Computed values

compound	space group	case	functional	result
NbAu3Te4	P-43m	V_Au	r2SCAN+rVV10 with HSE06 band edges	acceptor ionization energy (0/1-) 0.06 eV; E_CBM - E(0/1-) 1.52 eV
HoCa3Sb3	Cc	-	r2SCAN+rVV10	ΔE_f -1.28 eV per atom
GaSb0.1875As0.8125/Ga0.875In0.125As heterostructure, coherently strained to (001)-oriented GaSb0.1875As0.8125	-	-	HSE06+SOC	ΔE_c (second layer relative to the first layer) -0.130 eV; ΔE_v (first layer relative to the second layer) 0.177 eV; calculated bandgap of the first layer 0.935 eV; calculated bandgap of the second layer 0.982 eV
V3SBr6Cl	Cm	-	r2SCAN+U+rVV10	ΔE_f -1.06 eV per atom
PtFeCa2O6	C2/m	-	r2SCAN+U	ΔE_f -2.02 eV per atom
InRh2Ba2	Immm	-	DFT (r2SCAN)	plasma energy 3.50 eV; root-mean-square Fermi velocity 4.71 ×10⁵ m/s; figure of merit ρ_0λ 20.1 ×10⁻¹⁶ Ω m²; smallest principal plasma frequency 2.32 eV; largest principal plasma frequency 4.13 eV; ρλ product along the best axis 15.4 ×10⁻¹⁶ Ω m²
Al5Zn2	C2/c	-	DFT (r2SCAN)	principal component of the electric field gradient at the zinc site -1.39 ×10²¹ V/m²; electric field gradient asymmetry η at the zinc nucleus 0.70; Zn quadrupolar coupling constant C_Q (absolute value) 4.09 MHz; highest-frequency Zn NQR line 1.14 MHz
Fe5CuO8	F-43m	-	r2SCAN+U	Pugh's ratio B/G 2.71; longitudinal wave velocity 7.24 km/s; shear sound velocity 3.60 km/s; mean acoustic wave velocity 4.04 km/s; T_D 545 K; lower limit of lattice thermal conductivity 1.7 W/m·K
PbTi3	P6_3/mmc	-	hybrid DFT (HSE06)	lowest optical phonon frequency at Γ (imaginary shown as negative) 72.52 cm^-1
AlZn	P4/mmm	(110) slab, film thickness 11.9 Å	DFT (r2SCAN)	vacuum work function 4.53 eV
Pu2AcCs2O7	I4/mmm	-	r2SCAN+U	total magnetic moment per atom 0.58 μ_B/atom
SnCdAg2Te2Se2	Fmm2	-	HSE06+SOC	σ_cc/τ at zero doping and T = 300 K 0.00075 ×10¹⁸ per Ω m s; σ_cc/τ at zero doping and T = 600 K 0.069 ×10¹⁸ per Ω m s; σ_cc/τ at zero doping and T = 900 K 0.41 ×10¹⁸ per Ω m s